DFT results

Os3Bi in contact with a-ZrO2
functional: DFT (r2SCAN)
remark: a learned potential made the glass
work function of the metal surface exposed by separating the interface: 4.022 eV
W_sep (unrelaxed): 0.340 J/m²

ScInAlN3 (No. 156), at 8 GPa
functional: DFT (r2SCAN)
lowest zone-centre optic mode frequency (negative when imaginary): 146.3 cm⁻¹
average lattice thermal conductivity at 300 K: 13.86 W m-1 K-1
κL (⊥ c, 300 K): 14.66 W m-1 K-1
phonon thermal conductivity along the c-axis at 300 K: 12.27 W m-1 K-1
isotopically pure lattice thermal conductivity κ_pure at 300 K, averaged over x, y and z: 13.88 W m-1 K-1

Mg3SeO6 (No. 148), at 300 K
functional: DFT (r2SCAN)
50% thermal conductivity accumulation frequency at 100 nm grain size: 121 cm⁻¹
90% thermal conductivity accumulation frequency at 100 nm grain size: 223 cm⁻¹

C9H7BrCuN3O2 (No. 2)
functional: r2SCAN+rVV10 and r2SCAN
frequency of the strongest IR mode: 2858 cm⁻¹
intensity of the strongest infrared line: 7416 km/mol
total infrared absorption intensity: 13526 km/mol
highest polar LO phonon frequency: 3249 cm⁻¹

TlSeO3F (No. 11)
functional: DFT (r2SCAN)
average distance from Se to its 3 nearest neighbors: 1.714 angstrom

Sr2(PO4)Cl (Pbcm)
functional: r2SCAN shifted to the HSE06 gap
long-wavelength refractive index: 1.66
high-frequency dielectric constant: 2.76
refractive index at a wavelength of 589 nm: 1.68
long-wavelength refractive-index anisotropy: 0.017
refractive-index anisotropy at 589 nm: 0.018
V-number: 65

RbAg2TaS4 (Ama2)
functional: r2SCAN+rVV10
ΔE_hull: 13 meV per atom
cohesive energy (E_coh): 4.35 eV atom⁻¹
crystal density: 4.67 g/cm³
formation energy per atom including spin-orbit coupling: -0.868 eV atom⁻¹

CrFeIr2 (Pmmm)
functional: DFT (r2SCAN)
maximum integrated spin magnetization within an atomic sphere: 3.11 μB

La3Pt2AuIn3 (No. 189)
functional: DFT (r2SCAN)
DOS(EF) (with SOC): 0.53 per eV per atom

Au3ZnGa2 (No. 59)
functional: DFT (r2SCAN)
V/N: 16.9 Å³/atom

Ba3ZrTi2O9 (P-3m1)
functional: DFT (r2SCAN)
average volume of barium atoms by Bader partitioning: 20.9 Å^3
average volume of zirconium atoms by Bader partitioning: 9.8 Å^3
average volume of titanium atoms by Bader partitioning: 7.0 Å^3
average volume of oxygen atoms by Bader partitioning: 12.7 Å^3

Ba2Ag3Se2P2 (No. 139)
functional: DFT (r2SCAN)
DOS near EF (about ±0.2 eV): 0.196 states/eV per atom

Cs3Nd2HoTe6 (No. 12)
functional: r2SCAN+rVV10
conduction-band effective mass: 0.47 m_e

Sr2OIBr (No. 46)
functional: DFT (r2SCAN)
formation energy per atom: -2.62 eV atom⁻¹

La4GeBi (C2/c)
functional: DFT (r2SCAN)
ΔE_hull: 108 meV per atom
cohesive energy (E_coh): 4.39 eV atom⁻¹
crystal density: 7.08 g/cm³
formation energy per atom including spin-orbit coupling: -0.732 eV atom⁻¹

Bi3SbSe3 (No. 11)
functional: r2SCAN+rVV10
elastic modulus c46: 6.2 GPa